DFT results

Compound, Method, Remark, ΔE relative to Cmmm [meV atom⁻¹]
β-triuranium octoxide, PBEsol+U+SOC, doubtful: it includes the strain energy of another functional's geometry, -8.55